First-principles data

crystal  symmetry  theory  result
MnAlF5  Cmcm, #63  r2SCAN+U  unit cell volume (28 atoms) 338.2 Å³; volume per atom 12.08 Å³
MgHfGa6  P4/mmm, #123  MACE-MPA-0 (machine-learned potential)  cell volume (Z = 1) 141.0 Å³
Ti3Cu2Ag  Pmmn, #59  r²SCAN  volume of the unit cell (Z = 2) 180.8 Å³
AlMgZnSbO6  R3, #146  PBEsol  conventional cell volume (hexagonal axes, Z = 3) 303.5 Å³
IrBiAs  P21/c  r²SCAN  cell volume V (Z = 4) 254.3 Å³
Sr3CaAu2Sb2  P-4m2, #115  LDA  conventional cell volume 218.7 Å³; number of atoms in the cell 8; volume per atom 27.34 Å³
PdPtIn2  Immm, #71  r²SCAN  unit cell volume (8 atoms) 140.3 Å³; volume per atom 17.54 Å³
MoRu3Ge4  R3, #146  PBEsol  conventional cell volume (hexagonal axes, 24 atoms) 343.5 Å³
BiInTe  Pnma, #62  r²SCAN  unit cell volume (Z = 4) 433.9 Å³
Hf4AgIn3  I4/mmm, #139  PET-OMat-S (machine-learned potential)  unit cell volume 337.6 Å³; number of atoms in the cell 16; volume per atom 21.10 Å³
ScZn2SbO6  R3  LDA  conventional cell volume (hexagonal axes, Z = 3) 326.7 Å³
FrCdCl3  P63/mmc, #194  r2SCAN+SOC  unit cell volume (Z = 2) 315.5 Å³